With r²SCAN+rVV10, we obtain for the (20-1) surface of AlSbI6 [C2/m] a surface IP of 6.44 eV.
Calculations on the (111) surface of TaWO4 [No. 65] (outermost layer 2 O, subsurface TaW, from the bulk band edges) with r²SCAN+U yield a surface IP of 4.66 eV.